Computed values

Formula & Space group & System & Method & Mean in-plane tensile surface stress [N/m] \\
\hline
Sr$_{5}$CaSe$_{6}$(10$\bar{1}$) surface & C2/m, #12 & Sr$_{5}$CaSe$_{6}$ termination above Sr$_{5}$CaSe$_{6}$ & r²SCAN+rVV10 & 0.8 \\
Ca$_{3}$CrN$_{3}$(110) surface & Cmcm, #63 & Ca termination above N and Ca & r2SCAN & -0.2 \\
Ba$_{3}$Rh(CN)$_{3}$(0001) surface & P6$_{3}$/m, #176 & Ba3Rh(CN)3 termination above Ba3Rh(CN)3 & r2SCAN & 0.6 \\
Rb$_{2}$ZnI$_{4}$(001) surface & P2$_{1}$/m, #11 & Rb termination above I & r²SCAN+rVV10 & -0.2 \\
Gd$_{3}$CI$_{3}$(10$\bar{1}$) surface & P2$_{1}$/m, #11 & 2 I termination above Gd & r²SCAN+rVV10 & -0.1 \\
SrNi$_{2}$As$_{2}$(001) surface & I4/mmm, #139 & a half-occupied layer of Sr termination above As & r2SCAN & 0.8 \\
SrSn$_{4}$(010) surface & Cmcm, #63 & 2 Sn termination above Sr & r2SCAN & -0.6 \\
YSc$_{5}$In$_{6}$(123) surface & Immm, #71 & YSc$_{5}$In$_{6}$ termination above YSc$_{5}$In$_{6}$ & r2SCAN & 1.1 \\